## K2PbZr3O8 (R3m)
r²SCAN shifted to the HSE06 gap results
long-wavelength index of refraction: 1.92
electronic part of the relative permittivity (εel): 3.70
589 nm refractive index: 1.97
double refraction at long wavelengths: 0.135
birefringence (λ = 589 nm): 0.147
Abbe number Vd: 29

## TlCaLaCl6 (P-31c)
r²SCAN+rVV10 shifted to the HSE06 gap results
long-wavelength index of refraction: 1.72
electronic part of the relative permittivity (εel): 2.96
589 nm refractive index: 1.75
double refraction at long wavelengths: 0.026
birefringence (λ = 589 nm): 0.027
Abbe number Vd: 37

## SrMoSbO6 (P-31c)
r²SCAN+U shifted to the HSE06 gap results
long-wavelength index of refraction: 2.05
electronic part of the relative permittivity (εel): 4.20
589 nm refractive index: 2.20
double refraction at long wavelengths: 0.136
birefringence (λ = 589 nm): 0.245
direct absorption onset at α = 1 μm⁻¹: 2.13 eV

## YSiTe3 (P-31m)
r²SCAN+rVV10 shifted to the HSE06 gap results
long-wavelength index of refraction: 2.84
electronic part of the relative permittivity (εel): 8.09
589 nm refractive index: 3.40
double refraction at long wavelengths: 0.298
birefringence (λ = 589 nm): 0.505
direct absorption onset at α = 1 μm⁻¹: 1.89 eV